First-principles data

| Compound | Space group | Theory | Remark | Result |
|---|---|---|---|---|
| orthorhombic Ti2Rh2CoNi3 | No. 69 | DFT (PBEsol) | another spin order may be lower | magnetic moment 1.55 μB/formula unit |
| tetragonal Sr3Ga2O6 | No. 139 | r²SCAN+rVV10 | - | net magnetic moment 0.00 μB per formula unit |
| cubic TiMoTc2 | No. 225 | DFT (r2SCAN) | - | total magnetic moment per formula unit 0.00 μB |
| Y5Ru4Te5 | P4/n | r²SCAN+rVV10 | - | magnetic moment 0.00 μB per formula unit |
| CdCl2-type NiCl2 | No. 166 | r²SCAN+rVV10 | - | magnetic moment 0.00 μB/formula unit |
| LiCaPdAgSb2 | R3m | r²SCAN+rVV10 | - | magnetic moment per formula unit 0.00 μB |
| triclinic Rb3As7 | No. 1 | r²SCAN+rVV10 | - | magnetic moment per formula unit 0.00 μB |
| Mg2CoIr5B2 | P4/mbm | DFT (r2SCAN) | - | magnetic moment 0.00 μB per formula unit |